First-principles data

Compound, Symmetry, Theory, Distance to the convex hull [meV/atom], Atomization energy per atom [eV/atom], Electronic density of states at the Fermi level N(EF) [per eV per atom], Sommerfeld parameter γ from the bare DOS at EF [mJ/(mol K²)], Mass density [g/cm³]
Ca2Cu4Mg, "I4/mcm, #140", r2SCAN meta-GGA, 71, 3.11, 0.37, 6.16, 4.16
Ag2Cu3Pd4, "C2/m, #12", r2SCAN meta-GGA, 57, 3.81, 0.42, 9.00, 10.7